K2AcBiSe4 in P2/m | r2SCAN | unit cell volume 261.2 Å³ | number of formula units Z 1 | volume per atom 32.65 Å³
Ra2AuO3 in Immm | r2SCAN | unit cell volume (12 atoms) 238.3 Å³ | volume per atom 19.86 Å³
monoclinic Y2BeO4 in P21/c | r2SCAN | unit-cell volume (Z = 4) 310.0 Å³ | volume per atom 11.07 Å³
monoclinic Ba2NiGe2 in P21/m | r2SCAN | unit-cell volume 298.3 Å³ | number of formula units Z 2
orthorhombic GeSe2 in Fdd2 | SevenNet-0 (machine-learned potential) (remark: doubtful: it relaxed to a cell whose proportions differ from the given one's by over 8%) | unit-cell volume 2583 Å³ | number of formula units Z 24 | volume per atom 35.87 Å³
hexagonal NbAg2 in P6/mmm | MACE-MPA-0 (machine-learned potential) | unit-cell volume (3 atoms) 53.12 Å³
orthorhombic CrGaS3 in Cmc21 | rev-vdW-DF2 | volume of the unit cell 382.4 Å³ | number of formula units Z 4
rhombohedral GaAlP2 in R3m | PBE | unit cell volume (hexagonal axes) 250.4 Å³ | number of atoms in the cell 12
tetragonal AuAgSn4 in I-4m2 | r2SCAN | conventional cell volume (12 atoms) 291.1 Å³ | volume per atom 24.26 Å³
B2 YMg in Pm-3m | PET-MAD-S 1.6 (machine-learned potential) | cell volume (Z = 1) 55.52 Å³ | volume per atom 27.76 Å³
hexagonal MgZrNi in P-62m | SevenNet-l3i5 (machine-learned potential) (remark: doubtful: it relaxed to a cell whose proportions differ from the given one's by over 8%) | volume of the conventional unit cell 155.4 Å³ | number of formula units Z 3 | volume per atom 17.27 Å³
tetragonal Ga2SiSe in I-42d | MS-PBEl | unit-cell volume (16 atoms) 378.0 Å³
monoclinic Sc3In2Al3N8 in C2/m | PBEsol | cell volume 338.3 Å³ | number of atoms in the cell 32
orthorhombic F in Cmce | rev-vdW-DF2 | cell volume V 118.5 Å³ | number of atoms in the cell 8
Lu2FeC4 in Ibam | r2SCAN | conventional cell volume (Z = 4) 336.3 Å³
monoclinic Pb2Sn2HgS5 in Cm | r²SCANh | unit cell volume (20 atoms) 517.9 Å³
trigonal Ga2Al2N3As in P3m1 | PET-MAD-S 1.6 (machine-learned potential) | unit cell volume 105.3 Å³ | number of atoms in the cell 8 | volume per atom 13.16 Å³
Sr2SnWO6 in R-3 | r²SCAN+rVV10 | cell volume (hexagonal axes) 3317 Å³ | number of formula units Z 24 | volume per atom 13.82 Å³
monoclinic NbMo2S3Se3 in Cm | HSE06+D3(BJ) | unit-cell volume (Z = 2) 324.5 Å³ | volume per atom 18.03 Å³
Cu2SiTe3 in Cm | r2SCAN | conventional cell volume 312.3 Å³ | number of formula units Z 2 | volume per atom 26.03 Å³
orthorhombic Sn3N4 in Pnma | HSEsol+SOC | cell volume V 344.4 Å³ | number of formula units Z 4
Cu2GaAlO4 in P-3m1 | r2SCAN | volume of the unit cell 83.28 Å³ | number of atoms in the cell 8
monoclinic Ba3Fe4CrO12 in C2 | r²SCAN+U | cell volume V 653.6 Å³ | number of formula units Z 2 | volume per atom 16.34 Å³
rock-salt LiBr in Fm-3m | PBE+D3(BJ) | cell volume V (Z = 4) 156.2 Å³ | volume per atom 19.52 Å³